{"formula": "MoF5", "sg": "C2/m", "xc": "PBE+U", "remark": "it relaxed far from the starting structure", "computed smallest direct gap [eV]": 2.07}
{"formula": "TlH3F4", "sg": "R-3c", "xc": "HSE06 hybrid DFT", "computed smallest direct gap [eV]": 6.77, "computed band gap including spin-orbit coupling [eV]": 6.00, "computed direct gap Eg,dir with spin-orbit coupling included [eV]": 6.43}